First-principles data

formula, symmetry, functional, ⟨V_Bader⟩(Zr) [Å^3], ⟨V_Bader⟩(Ni) [Å^3], ⟨V_Bader⟩(Ru) [Å^3], ⟨V_Bader⟩(Bi) [Å^3]
Bi2RuNiZr2, "I-42d, tetragonal", r²SCAN, 15.7, 17.1, 22.3, 27.9